Simulation summary

Compound	Symmetry	Case	Method	Remark	Result
Al2SbP	#122	-	phonons at Γ and the response to a field (r2SCAN+rVV10)	-	AMSET input static dielectric constant ε0 10.9; ħω_po 52 meV
FeCoBi2O6	#146	-	r²SCAN	-	site magnetic moment (max.) 3.74 μB; spontaneous magnetization 0.00 T; energy of the lowest non-ferromagnetic order relative to the ferromagnetic state -18 meV per magnetic atom
Rh2W	#63	-	SevenNet-0 (machine-learned potential)	-	incompressibility 300 GPa
ZrNiZnO5	#13	-	r2SCAN+U	-	atomic volume 10.8 Å³/atom
Hg2Ge2As3P	C2	-	r2SCAN+SOC	The undoped crystal's own electrons and holes change the coefficient by 10 μV/K or more up to 10¹⁹ per cm³ at 300 K, up to 10¹⁹ at 600 K and up to 10²⁰ at 900 K, and the second set's often at heavier doping and lower temperature too. Those values, of which some even have their sign reversed, hang on the gap, and on giving electrons and holes the same relaxation time. r2SCAN usually makes a gap too narrow. HSE06 gives these bands a gap of 0.04 eV	intrinsic thermopower along the third most conductive direction at room temperature -11 uV/K; intrinsic thermopower along the third most conductive direction at 600 K -26 uV/K; intrinsic thermopower along the third most conductive direction at 900 K -42 uV/K
Cu2YAs2O4Se2	#12	-	r²SCAN	-	Vzz at the As nucleus -28.6 ×10²¹ V/m²; EFG asymmetry parameter η at the As site 0.72; magnitude of CQ(As) 215 MHz; highest pure quadrupole resonance frequency of arsenic 116 MHz; Vzz at the O nucleus 8.14 ×10²¹ V/m²; EFG asymmetry parameter η at the O site 0.53
TcCuO4	#152	(01-12) facet	r2SCAN+U	-	specific surface energy 0.21 J/m2
Ba2CdB2O6	#12	600 K	r²SCAN	-	κL along a 1.4 W/m-K; phonon thermal conductivity along b 1.5 W/m-K; lattice thermal conductivity along [001] 1.1 W/m-K
Ga2MnSeS3	#1	-	r²SCAN	-	net magnetic moment μ 0.00 μB/atom
Mn2BaPN	#63	-	r²SCAN	-	me* along c 0.55 m_0; electron effective mass along the a axis 0.75 m_0; electron effective mass along [010] 3.6 m_0
NbFeKTe3	#11	-	HSE	-	calculated direct gap Eg^dir 0.26 eV
Zn3Pt4La2Ge	#115	-	r²SCAN	-	Vzz at the La nucleus 2.16 ×10²¹ V/m²; magnitude of CQ(La) 10.8 MHz; highest pure quadrupole resonance frequency of lanthanum 2.30 MHz; Vzz at the Ge nucleus -0.78 ×10²¹ V/m²; EFG asymmetry parameter η at the Ge site 0.00
SnAu11La	#12	-	r²SCAN	-	interband part of Im ε(ω) at a photon energy of 0.5 eV 97; interband part of Im ε(ω) at a photon energy of 0.75 eV 79; interband part of Im ε(ω) at a photon energy of 1 eV 53; interband part of Im ε(ω) at a photon energy of 1.25 eV 39; interband part of Im ε(ω) at a photon energy of 1.5 eV 28; interband part of Im ε(ω) at a photon energy of 2 eV 15
Pa-3 CoS2(100) grown on Cm InGa3N4(010) [wurtzite (11-20)]	-	-	r2SCAN+rVV10	-	minimum atom–atom distance between film and substrate 2.08 angstrom; dipole potential step across the interface 0.29 eV
RhZnY2O6	#14	-	r²SCAN	-	ΔE_hull 39 meV/atom; crystal binding energy relative to isolated atoms 5.75 eV atom⁻¹; ρ_calc 6.43 g/cm^3
Al2Au3Ti4	#12	-	r²SCAN	-	N(EF) including spin-orbit coupling 0.56 per eV per atom
HfP2	#129	-	r²SCAN	-	interband part of Im ε(ω) at a photon energy of 0.5 eV 32; interband part of Im ε(ω) at a photon energy of 0.75 eV 21; interband part of Im ε(ω) at a photon energy of 1 eV 14; interband part of Im ε(ω) at a photon energy of 1.25 eV 9.8; interband part of Im ε(ω) at a photon energy of 1.5 eV 10; interband part of Im ε(ω) at a photon energy of 2 eV 24
C6H20CuMnO16	#2	-	r2SCAN+U+rVV10	-	me* along [111] 19 m_0
RuRbCs2F6	#87	-	v2-sregTM	-	net magnetic moment μ 0.10 μB/atom
Ga2AuAgTe4	#82	(1 0 1) facet	r2SCAN+rVV10	-	specific surface energy 0.37 J/m2
Au2TaZr7C4As2	#8	two solute atoms near each other	OFR2	-	electronic density of states near the Fermi level (within about 0.4 eV) 0.511 states/eV per atom
Bi2Sn	#12	-	r2SCAN+rVV10	-	E_f 0.07 eV atom⁻¹
Sn3In3Ca2	#47	-	r²SCAN	-	atomic volume 26.2 Å³/atom
Au5Na3S4	#37	-	r²SCAN	-	shear modulus μ 9 GPa; Young's modulus 25 GPa